Task: estimate the r2SCAN result for AlSiO3 (space group P-31m, #162) (T/K = 600).
Answer: phonon thermal conductivity in the a direction inside one 100 nm grain 19 W/(m K), lattice thermal conductivity κ_L of an individual 100 nm crystallite along the b axis 19 W/(m K) and phonon thermal conductivity in the c direction inside one 100 nm grain 7.7 W/(m K)

Q: What does r2SCAN give for PdCuP2O7 (space group C2/c, #15) (T/K = 300)?
A: The phonon thermal conductivity in the a direction inside one 100 nm grain is 4.2 W/(m K), the lattice thermal conductivity κ_L of an individual 100 nm crystallite along the b axis is 2.7 W/(m K) and the phonon thermal conductivity in the c direction inside one 100 nm grain is 3.5 W/(m K).

Q: What does r2SCAN give for benitoite-type TlGe3TaO9 (T/K = 300)?
A: The phonon thermal conductivity in the a direction inside one 100 nm grain is 0.73 W/(m K) and the lattice thermal conductivity κ_L of an individual 100 nm crystallite along the b axis is 0.73 W/(m K).

Q: What does r2SCAN+rVV10 give for MnSr3As3 (space group Pnma, #62) (T/K = 300) (remark: metallic, and in good metals electrons carry most of the heat; the lattice part leaves out scattering by electrons, so may be too high)?
A: The phonon thermal conductivity in the a direction inside one 100 nm grain is 0.74 W/(m K), the lattice thermal conductivity κ_L of an individual 100 nm crystallite along the b axis is 1.9 W/(m K) and the phonon thermal conductivity in the c direction inside one 100 nm grain is 0.94 W/(m K).